DFT results

We ran DFT (r2SCAN) on Fe3 Rh12 Ru1 (#123) and found that its m(Ru) is -0.05 Bohr magnetons.

When Co3 Fe1 P4 (#6) is calculated with DFT (r2SCAN), the m(Fe) is 0.04 Bohr magnetons.

When Sc12Fe6Sn (Im-3) is calculated with DFT (r2SCAN), the m(Sc) is -0.19 Bohr magnetons, the m(Fe) is 2.04 Bohr magnetons and the m(Sn) is 0.04 Bohr magnetons.

When Cs3LiU2S6 (C2/m) is calculated with r2SCAN+rVV10, the m(U) is 1.94 Bohr magnetons.